Calculated properties

Within r2SCAN, monoclinic MnNiSb6 in C2/m, No. 12 is found to have a modulus of the nickel nuclear quadrupole coupling e²Qq/h of 5.13 MHz and a position of the highest-frequency peak in the nickel NQR spectrum of 2.66 MHz.

Within r2SCAN, monoclinic O6PSrV in P21/c, No. 14 is found to have a modulus of the vanadium nuclear quadrupole coupling e²Qq/h of 8.94 MHz, a position of the highest-frequency peak in the vanadium NQR spectrum of 1.86 MHz, a principal EFG component V_zz at the P site of -2.67 ×10²¹ V/m² and a quadrupole asymmetry parameter for phosphorus of 0.88.

tetragonal Eu2OP2Sr2 in I4/mmm, No. 139 was studied in r²SCAN+rVV10, where its modulus of the oxygen nuclear quadrupole coupling e²Qq/h equals 2.62 MHz and its position of the highest-frequency peak in the oxygen NQR spectrum equals 0.787 MHz.

tetragonal As2RuSr in P4/nmm, No. 129 was studied in r2SCAN, where its modulus of the ruthenium nuclear quadrupole coupling e²Qq/h equals 53.7 MHz and its position of the highest-frequency peak in the ruthenium NQR spectrum equals 16.1 MHz.

Within r2SCAN, orthorhombic Hf2Ir3Ti in Immm, No. 71 is found to have a modulus of the titanium nuclear quadrupole coupling e²Qq/h of 12.0 MHz and a position of the highest-frequency peak in the titanium NQR spectrum of 2.40 MHz.

Within r2SCAN, tetragonal CaLa2Mg3 in P4/mmm, No. 123 is found to have a modulus of the lanthanum nuclear quadrupole coupling e²Qq/h of 5.69 MHz and a position of the highest-frequency peak in the lanthanum NQR spectrum of 1.22 MHz.

Within r2SCAN, orthorhombic Au6Ba2GaGe in Immm, No. 71 is found to have a modulus of the gallium nuclear quadrupole coupling e²Qq/h of 16.1 MHz, a position of the highest-frequency peak in the gallium NQR spectrum of 8.24 MHz, a principal EFG component V_zz at the Ge site of -2.57 ×10²¹ V/m², a modulus of the germanium nuclear quadrupole coupling e²Qq/h of 12.2 MHz and a position of the highest-frequency peak in the germanium NQR spectrum of 2.01 MHz.

Within r²SCAN+rVV10, La2Tc2Cl in P63/mmc is found to have a modulus of the technetium nuclear quadrupole coupling e²Qq/h of 12.7 MHz, a position of the highest-frequency peak in the technetium NQR spectrum of 2.11 MHz, a principal EFG component V_zz at the Cl site of -0.06 ×10²¹ V/m², a quadrupole asymmetry parameter for chlorine of 0.00, a modulus of the chlorine nuclear quadrupole coupling e²Qq/h of 0.109 MHz and a position of the highest-frequency peak in the chlorine NQR spectrum of 0.055 MHz.

tetragonal AsCuOY in P4/nmm, No. 129 was studied in r2SCAN, where its modulus of the oxygen nuclear quadrupole coupling e²Qq/h equals 0.808 MHz and its position of the highest-frequency peak in the oxygen NQR spectrum equals 0.242 MHz.

Within r²SCAN+rVV10, orthorhombic CeCoCsS3 in Cmcm, No. 63 is found to have a modulus of the cobalt nuclear quadrupole coupling e²Qq/h of 20.1 MHz and a position of the highest-frequency peak in the cobalt NQR spectrum of 3.93 MHz.

orthorhombic B2Ir2Sr in Fddd, No. 70 was studied in r2SCAN, where its modulus of the boron nuclear quadrupole coupling e²Qq/h equals 1.20 MHz and its position of the highest-frequency peak in the boron NQR spectrum equals 0.687 MHz.

tetragonal AuBaSr in I4mm, No. 107 was studied in r²SCAN+rVV10, where its modulus of the strontium nuclear quadrupole coupling e²Qq/h equals 11.8 MHz and its position of the highest-frequency peak in the strontium NQR spectrum equals 1.96 MHz.

Within r2SCAN, CuMnS2 in P-4m2 is found to have a modulus of the manganese nuclear quadrupole coupling e²Qq/h of 0.792 MHz, a position of the highest-frequency peak in the manganese NQR spectrum of 0.238 MHz, a principal EFG component V_zz at the S site of -0.80 ×10²¹ V/m², a quadrupole asymmetry parameter for sulfur of 0.74, a modulus of the sulfur nuclear quadrupole coupling e²Qq/h of 1.34 MHz and a position of the highest-frequency peak in the sulfur NQR spectrum of 0.730 MHz.

Sr2NpO2N2 in I4/mmm was studied in r2SCAN, where its modulus of the oxygen nuclear quadrupole coupling e²Qq/h equals 0.785 MHz, its position of the highest-frequency peak in the oxygen NQR spectrum equals 0.235 MHz, its principal EFG component V_zz at the N site equals 0.54 ×10²¹ V/m², its quadrupole asymmetry parameter for nitrogen equals 0.76, its modulus of the nitrogen nuclear quadrupole coupling e²Qq/h equals 0.267 MHz and its position of the highest-frequency peak in the nitrogen NQR spectrum equals 0.251 MHz.

Within r2SCAN, Mg2MoB6 in P6/mmm is found to have a modulus of the molybdenum nuclear quadrupole coupling e²Qq/h of 2.51 MHz, a position of the highest-frequency peak in the molybdenum NQR spectrum of 0.753 MHz, a principal EFG component V_zz at the B site of 1.16 ×10²¹ V/m², a quadrupole asymmetry parameter for boron of 0.12, a modulus of the boron nuclear quadrupole coupling e²Qq/h of 1.14 MHz and a position of the highest-frequency peak in the boron NQR spectrum of 0.570 MHz.

Within r²SCAN+U, tetragonal NaCu2CmF8 in I422, No. 97 is found to have a modulus of the copper nuclear quadrupole coupling e²Qq/h of 85.4 MHz, a position of the highest-frequency peak in the copper NQR spectrum of 42.7 MHz, a principal EFG component V_zz at the F site of 8.04 ×10²¹ V/m² and a quadrupole asymmetry parameter for fluorine of 0.37.

Within r²SCAN+U, CsNa2MnO4 in I-42m is found to have a modulus of the sodium nuclear quadrupole coupling e²Qq/h of 3.75 MHz, a position of the highest-frequency peak in the sodium NQR spectrum of 1.88 MHz, a principal EFG component V_zz at the Mn site of -1.55 ×10²¹ V/m², a quadrupole asymmetry parameter for manganese of 0.00, a modulus of the manganese nuclear quadrupole coupling e²Qq/h of 12.3 MHz and a position of the highest-frequency peak in the manganese NQR spectrum of 3.70 MHz.

Within r²SCAN+rVV10, monoclinic Br2ClI3K6 in C2/m, No. 12 is found to have a modulus of the chlorine nuclear quadrupole coupling e²Qq/h of 1.40 MHz and a position of the highest-frequency peak in the chlorine NQR spectrum of 0.699 MHz.

monoclinic CrLi2Mn3O8 in C2/m, No. 12 was studied in r²SCAN+U, where its modulus of the chromium nuclear quadrupole coupling e²Qq/h equals 6.29 MHz and its position of the highest-frequency peak in the chromium NQR spectrum equals 3.56 MHz.

monoclinic C6CoK2N6Na in P21/c, No. 14 was studied in r2SCAN, where its modulus of the sodium nuclear quadrupole coupling e²Qq/h equals 0.426 MHz, its position of the highest-frequency peak in the sodium NQR spectrum equals 0.216 MHz, its principal EFG component V_zz at the Co site equals -0.27 ×10²¹ V/m², its quadrupole asymmetry parameter for cobalt equals 0.32, its modulus of the cobalt nuclear quadrupole coupling e²Qq/h equals 2.70 MHz and its position of the highest-frequency peak in the cobalt NQR spectrum equals 0.572 MHz.

Within r2SCAN, tetragonal BiO6PtSc in P42nm, No. 102 is found to have a modulus of the scandium nuclear quadrupole coupling e²Qq/h of 12.8 MHz and a position of the highest-frequency peak in the scandium NQR spectrum of 2.55 MHz.

Within r2SCAN, monoclinic AlF6Na2Rb in P21/c, No. 14 is found to have a modulus of the sodium nuclear quadrupole coupling e²Qq/h of 1.89 MHz, a position of the highest-frequency peak in the sodium NQR spectrum of 1.03 MHz, a principal EFG component V_zz at the Al site of -0.51 ×10²¹ V/m², a quadrupole asymmetry parameter for aluminum of 0.89, a modulus of the aluminum nuclear quadrupole coupling e²Qq/h of 1.79 MHz and a position of the highest-frequency peak in the aluminum NQR spectrum of 0.483 MHz.

Within r²SCAN+rVV10, monoclinic BaK2Te4Th in P2/m, No. 10 is found to have a modulus of the thorium nuclear quadrupole coupling e²Qq/h of 1186 MHz and a position of the highest-frequency peak in the thorium NQR spectrum of 335 MHz.

rhombohedral K2Nb3O12Pu in R-3m, No. 166 was studied in r²SCAN+U, where its modulus of the niobium nuclear quadrupole coupling e²Qq/h equals 99.3 MHz and its position of the highest-frequency peak in the niobium NQR spectrum equals 16.5 MHz.